Simulation summary

r2SCAN+rVV10 run on PbYCl₅ in Cc finished: unit cell volume = 678.7 Å³, number of formula units Z = 4, volume per atom = 24.24 Å³
DFT (PBE) run on face-centered cubic gold finished: volume of the conventional unit cell = 72.78 Å³, number of atoms in the cell = 4
PET-OMAD-S (machine-learned potential) run on B2 tin monotelluride finished: cell volume V (Z = 1) = 54.95 Å³, volume per atom = 27.47 Å³
DFT (r2SCAN) run on ordered Hf₂.₅Zr₀.₅Ru₂ in P4/mmm finished: unit cell volume (10 atoms) = 179.4 Å³
DFT (PBEsol) run on NiCu₂ in Fm3̄m finished: cell volume (12 atoms) = 156.9 Å³
DFT (LDA) run on GeSb₂S₄ in R3̄m finished: cell volume V (hexagonal axes) = 440.0 Å³, number of formula units Z = 3
DFT (r2SCAN) run on ordered Mg₀.₂Hg₀.₈Se₀.₂Te₀.₈ in Imm2 finished: unit cell volume = 678.3 Å³, number of atoms in the cell = 20, volume per atom = 33.91 Å³
DFT (r2SCAN) run on Mg₂TaN₃ in Cmc2₁ finished: unit cell volume (Z = 4) = 316.3 Å³